Task: estimate the r2SCAN meta-GGA result for Pb3GeO5 (space group P2_1).
Answer: mean Bader atomic volume of lead 24.0 Å3, mean Bader atomic volume of germanium 8.2 Å3 and mean Bader atomic volume of oxygen 15.0 Å3

Q: What does r2SCAN meta-GGA give for NaB(OH)4 (sodium tetrahydroxyborate) (space group P2_12_12_1) (remark: signs depend on the cell's orientation)?
A: The piezoelectric charge coefficient d14 is 9.0 pC/N, the piezoelectric charge coefficient d25 is 28.9 pC/N and the piezoelectric charge coefficient d36 is 10.4 pC/N.

Q: What does r2SCAN with HSE06 band edges give for a Ni-for-Al substitution (Ni(Al)) in AlHg2AgS4 (space group I-42m) (growth conditions giving the lowest defect formation energy) (remark: further charges may be stable)?
A: The formation energy at the VBM for charge state +3 is 0.59 eV, the formation energy at the VBM for charge state +2 is 0.99 eV, the formation energy at the VBM for charge state +1 is 0.80 eV, the formation energy at the VBM for charge state 0 is 0.75 eV, the formation energy at the VBM for charge state -1 is 1.76 eV and the formation energy at the VBM for charge state -2 is 3.92 eV.

Task: estimate the r2SCAN meta-GGA result for Ag3Y2SbSe6 (space group C2/m).
Answer: effective hole mass parallel to b 0.20 mₑ, valence-band hole effective mass at an angle of 5° to c 0.25 mₑ and effective mass of holes at 5° to the bc-plane normal 3.8 mₑ

Task: estimate the r2SCAN meta-GGA result for RuScAg2O5 (space group I4mm).
Answer: E_form -1.3 eV/atom

Task: estimate the sX-LDA result for the (010) surface plane of RuPSe (space group P2_1/c) (thickness t = 11.8 Å) (remark: doubtful: the gap is so narrow that the bands may be crossed or inverted).
Answer: computed energy band gap 0.1 eV

Task: estimate the mBEEF result for the (10-10) surface plane of AlZn2AgLa4 (space group R-3m) (thickness t = 6.1 Å).
Answer: D(E) averaged from about 0.2 eV below to about 0.2 eV above EF 0.884 states/eV per atom

Q: What does HSE06 hybrid DFT give for Cu2AlBSe4 (space group I-4)?
A: The computed smallest direct gap is 2.65 eV, the density is 5.14 g cm⁻³ and the energy relative to competing phases is 14 meV atom⁻¹.

Task: estimate the r2SCAN meta-GGA result for the (010) surface plane of MoW2Ta (space group Immm).
Answer: surface energy σ 3.3 J/m2

Q: What does HSE06 hybrid DFT give for CoAg2SiTe4 (space group I-42m)?
A: The magnetic moment per atom is 0.4 μB/atom.

Q: What does r2SCAN + SOC give for holes in YCl3 (yttrium chloride) (space group C2/m)?
A: The largest ratio of power factor to scattering time at 300 K is 8.1 ×10¹⁰ W/(m K² s), the largest ratio of power factor to scattering time at 600 K is 15 ×10¹⁰ W/(m K² s) and the largest ratio of power factor to scattering time at 900 K is 19 ×10¹⁰ W/(m K² s).

Q: What does r2SCAN meta-GGA give for AgRh2Zr3 (space group P4/mmm)?
A: The ε2^inter(0.5 eV) is 82, the ε2^inter(0.75 eV) is 75, the ε2^inter(1 eV) is 42, the ε2^inter(1.25 eV) is 25, the ε2^inter(1.5 eV) is 20 and the ε2^inter(2 eV) is 9.0.

Q: What does r2SCAN+rVV10 give for InTlLi2Te4 (space group I-4)?
A: The in-plane (ab) hole effective mass is 0.72 mₑ and the hole eff. mass (c direction) is 0.69 mₑ.

Q: What does r2SCAN + SOC give for ordered ZnTe0.2Se0.8 (space group R3m) (remark: The undoped crystal's own electrons and holes change the coefficient by 10 μV/K or more up to 10¹⁸ per cm³ at 900 K, and the second set's often at heavier doping and lower temperature too. Those values hang on the gap, and on giving electrons and holes the same relaxation time. r2SCAN usually makes a gap too narrow. HSE06 gives these bands a gap of 1.17 eV)?
A: The intrinsic carrier concentration ni at T = 600 K is 9.9e+15 cm⁻³ and the intrinsic carrier concentration ni at T = 900 K is 1.8e+17 cm⁻³.

Task: estimate the PET-OMat-S (machine-learned potential) result for Fe4VNb3Sb4 (space group P-43m).
Answer: mean κ_lat (T = 300 K) 18.29 W/(m·K) and directionally averaged lattice thermal conductivity at 300 K without isotope scattering 18.42 W/(m·K)

Q: What does HSE06 + SOC give for ordered Cd0.5Zn0.5Se0.5S0.5 (space group R3m)?
A: The intrinsic carrier concentration ni at T = 900 K is 2.1e+15 cm⁻³.